Simulation summary

- GaKTe₂ (I4̄2d, #122), (110) surface: the study of adsorption in HSE06+D4 (starting from r²SCAN's structures) adsorption energy of CO by HSE06+D4 -0.24 eV